Calculated properties

Crystal, Symmetry, Theory, Result
Ag2CmO4, C2/c, r2SCAN, "sizes of spin moments (with spin-orbit coupling, Cm) 6.25 μB; net spin moment (with spin-orbit coupling) 5.84 μB per formula unit"
PbCu2F6, C2/m, r2SCAN+U, "sizes of spin moments (with spin-orbit coupling, Cu) 0.80 μB"
FeZnSb2, "P-3m1, no. 164", r2SCAN, "sizes of spin moments (with spin-orbit coupling, Fe) 2.56 μB"
Ga2NpCl6, "P42/mnm, no. 136", r2SCAN+U, "sizes of spin moments (with spin-orbit coupling, Np) 2.74 μB"
Li4Cr3Ti3Sn2O16, "Cm, no. 8", r2SCAN+U, "sizes of spin moments (with spin-orbit coupling, Cr) 2.40 μB; net spin moment (with spin-orbit coupling) 2.00 μB per formula unit"
Cs2HgNpBr6, Pmmn, r2SCAN+U, "sizes of spin moments (with spin-orbit coupling, Np) 2.84 μB"
K2Tl3PuO6, "C2/m, no. 12", r2SCAN+U, "sizes of spin moments (with spin-orbit coupling, Pu) 1.10 μB"
Na3PuBr7, "Cm, no. 8", r2SCAN+rVV10, "sizes of spin moments (with spin-orbit coupling, Pu) 3.82 μB; net spin moment (with spin-orbit coupling) 3.86 μB per formula unit"
TlAgPuBr5, "C2/c, no. 15", r2SCAN+U, "sizes of spin moments (with spin-orbit coupling, Pu) 4.65 μB; net spin moment (with spin-orbit coupling) 4.86 μB per formula unit"
Pu2ClF6, Immm, r2SCAN+U, "sizes of spin moments (with spin-orbit coupling, Pu) 3.86 μB; net spin moment (with spin-orbit coupling) 8.67 μB per formula unit"
Mn3ReO6, "P1, no. 1", r2SCAN+U, "sizes of spin moments (with spin-orbit coupling, Re) 0.38 μB; net spin moment (with spin-orbit coupling) 0.96 μB per formula unit"
barium americate, "Imma, no. 74", r2SCAN, "sizes of spin moments (with spin-orbit coupling, Am) 4.40 μB; net spin moment (with spin-orbit coupling) 4.84 μB per formula unit"
Bi2MgMnS4Cl2, "C2/m, no. 12", r2SCAN, "sizes of spin moments (with spin-orbit coupling, Mn) 4.29 μB"
Tl3NiMn2Cl9, "P-3m1, no. 164", r2SCAN+U, "sizes of spin moments (with spin-orbit coupling, Ni) 1.64 μB; sizes of spin moments (with spin-orbit coupling, Mn) 4.43 μB"
RbCeTe2, "R-3m, no. 166", r2SCAN+rVV10, "sizes of spin moments (with spin-orbit coupling, Ce) 1.03 μB"
CaGaIrO6, "P-31c, no. 163", r2SCAN, "sizes of spin moments (with spin-orbit coupling, Ir) 0.57 μB"